Calculated properties

[DFT (r2SCAN)] Sc₂Mo₂Ge₂C in C2/m: density of states at the Fermi level = 0.23 per eV per atom
[DFT (r2SCAN)] BiNb₃(PO₄)₆ in R3: largest ωLO among the polar modes = 1252 cm^-1
[hybrid DFT (HSE06)] ordered Mg₀.₅Zn₀.₅As in P2₁2₁2₁: theoretical smallest direct band-gap energy Eg,dir = 1.37 eV, theoretical fundamental gap including spin–orbit effects = 1.08 eV
[DFT (r2SCAN)] FePtNi2 in I-4m2: cell volume per atom = 12.2 Å³ per atom
[r²SCAN shifted to the HSE06 gap] Li₄AlRh₃O₈ in R3̄m: RI (long-wavelength limit) = 2.22, high-frequency dielectric constant = 4.95, index of refraction at 589 nm = 2.31, optical anisotropy Δn in the long-wavelength limit = 0.226, refractive-index anisotropy at 589 nm = 0.261, constringence = 18
[r²SCAN+rVV10 with HSE06 band edges] ordered Hg₀.₇₅Zn₀.₂₅S in P4̄3m, antisite S on the Zn sublattice, defect formation energy minimized over growth conditions: midgap formation energy = 1.64 eV
[DFT (r2SCAN)] Ba₂Ga₃Sn in Fmmm: ε1 at 633 nm = 0.20, ε2 at 633 nm = 17
[r²SCAN+rVV10] Pm-3m HoRh(110) on R-3m KErS2(10-14): shortest interfacial contact distance = 2.42 Å, interfacial dipole shift = 1.32 eV
[DFT (r2SCAN)] Sr₂NF(0 0 1) slab in Fd3̄m, d_slab = 10.6 Å: conduction band minimum below the vacuum level = 1.35 eV
[HSE06 + SOC] Ca₂MgBi₂ in Cmc2₁, mobile holes (h⁺): maximum power factor divided by relaxation time at 300 K with a Seebeck coefficient magnitude of at least 100 μV/K = 1.8 ×10¹⁰ W/(m K² s), maximum power factor divided by relaxation time at 600 K with a Seebeck coefficient magnitude of at least 100 μV/K = 5.0 ×10¹⁰ W/(m K² s), maximum power factor divided by relaxation time at 900 K with a Seebeck coefficient magnitude of at least 100 μV/K = 13 ×10¹⁰ W/(m K² s)
[DFT (r2SCAN)] La₂MgHfO₆ in R3̄: La 5d orbital occupancy per atom = 1.2, occupied La 5d band centre relative to the VBM = -2.27 eV, La 4f orbital occupancy per atom = 0.2, occupied La 4f band centre relative to the VBM = -1.41 eV, Hf 5d orbital occupancy per atom = 1.7, occupied Hf 5d band centre relative to the VBM = -2.74 eV
[r²SCAN+rVV10] Nd₂H₂I₃Br in P3m1: energy spacing of the two uppermost valence bands = 0.17 eV
[PET-OMat-S (machine-learned potential)] LuMn₆Se₈ in Fm3̄m, -1% strain applied along the [111] axis (remark: not the ground state): energy difference ΔE with respect to the unstrained lattice = 0.258 meV/atom, tension-positive uniaxial stress = -0.278 GPa
[DFT (r2SCAN)] ScIrCuSi₂ in I4̄m2: elastic stiffness constant C11 = 221 GPa, elastic stiffness constant C12 = 92.2 GPa, elastic stiffness constant C13 = 145 GPa, elastic stiffness constant C33 = 272 GPa, elastic stiffness constant C44 = 66.6 GPa, elastic stiffness constant C66 = 39.0 GPa
[DFT (PBEsol)] MoP2 in C2/m, at 6 GPa: lowest ω_opt(Γ) (< 0 if imaginary) = 189.4 cm^-1
[DFT (PBEsol)] CaAl₂O₄ in P2₁/m: ε∞ (isotropic average) = 3.315, mean long-wavelength refractive index = 1.821 [lab value: CaAl2O4 (P21/c): refractive index 1.643 (at 589 nm)]
[r²SCAN+rVV10] Te₂S₃Cl in P1̄: distance between nearest sulfur atoms = 2.10 Å, NN Te–S separation = 2.44 Å, NN Te–Cl separation = 2.75 Å
[DFT (r2SCAN)] Co4Si in I4/m: unit-cell edge length a = 5.494 Å, c-axis lattice parameter = 3.588 Å, mass per unit volume = 8.089 g cm⁻³, avg. NN distance rNN = 2.436 Å, mean interatomic distance between silicon and its 12 nearest neighbouring atoms = 2.486 Å
[DFT (r2SCAN)] amorphous hafnium lutetium oxide (Lu/(Hf+Lu) = 0.09) (remark: a learned potential made the glass): static dielectric constant = 17.988
[PBEsol+SOC] Mn₂Co₄GeSb in P4/mmm: magnetization M = 1.37 μB per atom
[PET-MAD-S 1.6 (machine-learned potential)] V₃Mo₃Al₂C₄ in P3m1: C44 = 144.3 GPa, Hill-averaged Poisson ratio = 0.213, longitudinal sound velocity vl (polycrystalline) = 7.707 km/s, polycrystalline shear wave velocity = 4.654 km/s, elastic-constant Debye temperature TD = 675.1 K
[DFT (r2SCAN)] Ti₄Ir₃Cu in Fmmm: average Bader charge of Ti = 1.48 e, average Bader charge of Ir = -1.79 e, average Bader charge of Cu = -0.54 e
[HSE06 + SOC] BeSiSb₂ in I4̄2d, conduction-band electrons: Seebeck coefficient S at T = 300 K and doping concentration 1e+18 cm⁻³ = -416 μV K⁻¹, Seebeck coefficient S at T = 300 K and doping concentration 1e+19 cm⁻³ = -226 μV K⁻¹, Seebeck coefficient S at T = 300 K and doping concentration 1e+20 cm⁻³ = -86 μV K⁻¹, Seebeck coefficient S at T = 300 K and doping concentration 1e+21 cm⁻³ = -33 μV K⁻¹
[r²SCAN + SOC] scheelite-type BaWO4 in I41/a, holes (remark: The holes are so heavy that they may hop rather than move in bands, which the calculation assumes): Seebeck coefficient S at T = 600 K and doping concentration 1e+18 cm⁻³ = 833 μV K⁻¹, Seebeck coefficient S at T = 600 K and doping concentration 1e+19 cm⁻³ = 635 μV K⁻¹, Seebeck coefficient S at T = 600 K and doping concentration 1e+20 cm⁻³ = 437 μV K⁻¹, Seebeck coefficient S at T = 600 K and doping concentration 1e+21 cm⁻³ = 241 μV K⁻¹